With r²SCAN, we obtain for La2Au3Al4Ge (P-4m2) a CIELAB lightness L* of 78, a CIE 1976 a* coordinate of -2, a CIELAB b* (+ yellow, − blue) of 0.00 and a C*_ab of 2.